Ca2RhNbO6 (#14) by r2SCAN -> root-mean-square displacement of Ca along one axis at 0 K 0.049 Å, root-mean-square displacement of Rh along one axis at 0 K 0.029 Å, root-mean-square displacement of Nb along one axis at 0 K 0.031 Å, root-mean-square displacement of O along one axis at 0 K 0.056 Å
Y5Ni2Bi (#140) by r2SCAN -> root-mean-square displacement of Y along one axis at 0 K 0.046 Å, root-mean-square displacement of Ni along one axis at 0 K 0.052 Å, root-mean-square displacement of Bi along one axis at 0 K 0.035 Å
Tb2SnS5 (#55) by r2SCAN -> root-mean-square displacement of Tb along one axis at 0 K 0.035 Å, root-mean-square displacement of Sn along one axis at 0 K 0.036 Å, root-mean-square displacement of S along one axis at 0 K 0.050 Å
CaSeO4 (calcium selenate) (#64) by r2SCAN -> root-mean-square displacement of Ca along one axis at 0 K 0.049 Å, root-mean-square displacement of Se along one axis at 0 K 0.037 Å, root-mean-square displacement of O along one axis at 0 K 0.064 Å
AlP (aluminum phosphide) (#136) by r2SCAN -> root-mean-square displacement of Al along one axis at 0 K 0.052 Å, root-mean-square displacement of P along one axis at 0 K 0.050 Å
Zr3NiO (Cmcm) by r2SCAN -> root-mean-square displacement of Zr along one axis at 0 K 0.036 Å, root-mean-square displacement of Ni along one axis at 0 K 0.047 Å, root-mean-square displacement of O along one axis at 0 K 0.054 Å
Ti3NbN4 (#221) by r2SCAN -> root-mean-square displacement of Ti along one axis at 0 K 0.042 Å, root-mean-square displacement of Nb along one axis at 0 K 0.034 Å, root-mean-square displacement of N along one axis at 0 K 0.050 Å
EuPS3 (#14) by r2SCAN -> root-mean-square displacement of Eu along one axis at 0 K 0.041 Å, root-mean-square displacement of P along one axis at 0 K 0.047 Å, root-mean-square displacement of S along one axis at 0 K 0.056 Å
BaCuScS3 (#63) by r2SCAN -> root-mean-square displacement of Ba along one axis at 0 K 0.040 Å, root-mean-square displacement of Cu along one axis at 0 K 0.050 Å, root-mean-square displacement of Sc along one axis at 0 K 0.047 Å, root-mean-square displacement of S along one axis at 0 K 0.050 Å
NiInCr4S8 (#216) by r2SCAN -> root-mean-square displacement of Ni along one axis at 0 K 0.047 Å, root-mean-square displacement of In along one axis at 0 K 0.037 Å, root-mean-square displacement of Cr along one axis at 0 K 0.042 Å, root-mean-square displacement of S along one axis at 0 K 0.047 Å
Sr2SnN2 (#64) by r2SCAN -> root-mean-square displacement of Sr along one axis at 0 K 0.041 Å, root-mean-square displacement of Sn along one axis at 0 K 0.036 Å, root-mean-square displacement of N along one axis at 0 K 0.062 Å
Sr3Cu2Fe2O5Se2 (I4/mmm) by r2SCAN -> root-mean-square displacement of Sr along one axis at 0 K 0.042 Å, root-mean-square displacement of Cu along one axis at 0 K 0.057 Å, root-mean-square displacement of Fe along one axis at 0 K 0.039 Å, root-mean-square displacement of O along one axis at 0 K 0.061 Å, root-mean-square displacement of Se along one axis at 0 K 0.042 Å
Mn2CrV3(PO4)6 (#1) by r2SCAN+U -> root-mean-square displacement of Mn along one axis at 0 K 0.049 Å, root-mean-square displacement of Cr along one axis at 0 K 0.037 Å, root-mean-square displacement of V along one axis at 0 K 0.038 Å, root-mean-square displacement of P along one axis at 0 K 0.038 Å, root-mean-square displacement of O along one axis at 0 K 0.059 Å
Hf3SnO8 (#3) by r2SCAN -> root-mean-square displacement of Hf along one axis at 0 K 0.028 Å, root-mean-square displacement of Sn along one axis at 0 K 0.029 Å, root-mean-square displacement of O along one axis at 0 K 0.053 Å
Ba4Hf3O10 (#139) by r2SCAN -> root-mean-square displacement of Ba along one axis at 0 K 0.036 Å, root-mean-square displacement of Hf along one axis at 0 K 0.027 Å, root-mean-square displacement of O along one axis at 0 K 0.062 Å
BaMg5Sb4 (#164) by r2SCAN+rVV10 -> root-mean-square displacement of Ba along one axis at 0 K 0.040 Å, root-mean-square displacement of Mg along one axis at 0 K 0.065 Å, root-mean-square displacement of Sb along one axis at 0 K 0.041 Å
Sr3FeScO6 (#167) by r2SCAN+U -> root-mean-square displacement of Sr along one axis at 0 K 0.038 Å, root-mean-square displacement of Fe along one axis at 0 K 0.039 Å, root-mean-square displacement of Sc along one axis at 0 K 0.040 Å, root-mean-square displacement of O along one axis at 0 K 0.058 Å
Ba2CuOsO6 (I4/mmm) by r2SCAN -> root-mean-square displacement of Ba along one axis at 0 K 0.037 Å, root-mean-square displacement of Cu along one axis at 0 K 0.043 Å, root-mean-square displacement of Os along one axis at 0 K 0.027 Å, root-mean-square displacement of O along one axis at 0 K 0.062 Å
Sr5OSe4 (#79) by r2SCAN+rVV10 -> root-mean-square displacement of Sr along one axis at 0 K 0.045 Å, root-mean-square displacement of O along one axis at 0 K 0.074 Å, root-mean-square displacement of Se along one axis at 0 K 0.044 Å
ZrVO4F (#12) by r2SCAN -> root-mean-square displacement of Zr along one axis at 0 K 0.034 Å, root-mean-square displacement of V along one axis at 0 K 0.036 Å, root-mean-square displacement of O along one axis at 0 K 0.062 Å, root-mean-square displacement of F along one axis at 0 K 0.066 Å
YCoGe (#62) by r2SCAN -> root-mean-square displacement of Y along one axis at 0 K 0.038 Å, root-mean-square displacement of Co along one axis at 0 K 0.044 Å, root-mean-square displacement of Ge along one axis at 0 K 0.039 Å
Ti6C5 (#12) by r2SCAN -> root-mean-square displacement of Ti along one axis at 0 K 0.036 Å, root-mean-square displacement of C along one axis at 0 K 0.050 Å
SrPd(PO4)2 (#15) by r2SCAN -> root-mean-square displacement of Sr along one axis at 0 K 0.043 Å, root-mean-square displacement of Pd along one axis at 0 K 0.030 Å, root-mean-square displacement of P along one axis at 0 K 0.040 Å, root-mean-square displacement of O along one axis at 0 K 0.057 Å
Hf2S (dihafnium sulfide) (#194) by r2SCAN -> root-mean-square displacement of Hf along one axis at 0 K 0.029 Å, root-mean-square displacement of S along one axis at 0 K 0.044 Å
TiRuIrGa (#216) by r2SCAN -> root-mean-square displacement of Ti along one axis at 0 K 0.038 Å, root-mean-square displacement of Ru along one axis at 0 K 0.031 Å, root-mean-square displacement of Ir along one axis at 0 K 0.026 Å, root-mean-square displacement of Ga along one axis at 0 K 0.037 Å
ZnGa2S4 (zinc thiogallate) (#111) by r2SCAN -> root-mean-square displacement of Zn along one axis at 0 K 0.047 Å, root-mean-square displacement of Ga along one axis at 0 K 0.043 Å, root-mean-square displacement of S along one axis at 0 K 0.051 Å
CaFeOSe (Cmc21) by r2SCAN -> root-mean-square displacement of Ca along one axis at 0 K 0.051 Å, root-mean-square displacement of Fe along one axis at 0 K 0.048 Å, root-mean-square displacement of O along one axis at 0 K 0.058 Å, root-mean-square displacement of Se along one axis at 0 K 0.044 Å
BiRhO3 (#161) by r2SCAN -> root-mean-square displacement of Bi along one axis at 0 K 0.031 Å, root-mean-square displacement of Rh along one axis at 0 K 0.030 Å, root-mean-square displacement of O along one axis at 0 K 0.055 Å
Sr2Pt(OH)8 (#14) by r2SCAN -> root-mean-square displacement of Sr along one axis at 0 K 0.042 Å, root-mean-square displacement of Pt along one axis at 0 K 0.029 Å, root-mean-square displacement of O along one axis at 0 K 0.064 Å, root-mean-square displacement of H along one axis at 0 K 0.136 Å
ScCrS3 (#148) by r2SCAN -> root-mean-square displacement of Sc along one axis at 0 K 0.046 Å, root-mean-square displacement of Cr along one axis at 0 K 0.041 Å, root-mean-square displacement of S along one axis at 0 K 0.050 Å
Lu3ScO6 (#148) by r2SCAN -> root-mean-square displacement of Lu along one axis at 0 K 0.028 Å, root-mean-square displacement of Sc along one axis at 0 K 0.039 Å, root-mean-square displacement of O along one axis at 0 K 0.053 Å
FeCo6Al5 (#65) by r2SCAN -> root-mean-square displacement of Fe along one axis at 0 K 0.037 Å, root-mean-square displacement of Co along one axis at 0 K 0.037 Å, root-mean-square displacement of Al along one axis at 0 K 0.045 Å